Simulation summary

At the r²SCAN+rVV10 level, stannite Cu2HgSiTe4 [No. 121] shows a unit cell volume (16 atoms) of 440.6 Å³.
According to r2SCAN, Fe6CoSi [No. 123] has a volume of the unit cell (8 atoms) of 91.28 Å³.